Simulation summary

compound; symmetry; functional; remark; magnetic moment [μB/atom]
chromium oxide (Cr16O23); #3; r²SCAN+U; -; 0.00
lithium calcium gallium nitride (LiCaGaN2); #14; r²SCANh; -; 0.00
calcium vanadium oxide (CaV2O4); #13; r²SCAN+U; -; 0.00
orthorhombic YNiO3 perovskite; -; r²SCAN; -; 0.20
AlCrZr12N16; P4/mmm; GGA-PBEsol; the magnetic order is undecided; 0.00
MnTa3(PO4)6; #1; r²SCAN+U; -; 0.12
Fe9Ti3O16; P1; r²SCAN+U; -; 1.00
Cr-Mn-Al compound Cr3MnAl2; #99; GGA-PBEsol; -; 0.00
La-Fe-Co compound La2Fe2Co15; #166; r²SCAN; -; 1.61
Tl2AgInSb2Te2Se4; #164; r²SCAN; -; 0.00
Co-Pd-Ni compound CoPd3Ni4; #139; HISS; -; 0.78
magnesium hafnium sulfide (MgHfS3); #148; r²SCAN; -; 0.00
mercury iron oxide (HgFe2O4); #227; r²SCAN+U; -; 0.00
Mg-Cu-Zn compound MgCuZn3; #164; r²SCAN; -; 0.00
CuGeO3; Pnma; r²SCANh; -; 0.00
Mn-Pt compound MnPt5; #65; HSEsol; -; 0.96
TiMnCoSn; F-43m; r²SCAN; -; 0.99
Tl4SnTe2Se; #140; r²SCAN+rVV10; -; 0.00
KV2Br2Cl4; C2; HSE; -; 0.56
rock-salt MgS; Fm-3m; GGA-PBEsol; -; 0.00
cobalt tin oxide (Co3SnO8); #186; r²SCAN+U; -; 0.25
scandium cobalt germanide (Sc4Co7Ge6); #229; r²SCAN; -; 0.00
Cs2PaI5Br; #107; r²SCAN+rVV10; -; 0.00
praseodymium cobalt osmium germanide (Pr2Co3OsGe4); #115; r²SCAN; 4f moments left out; 0.00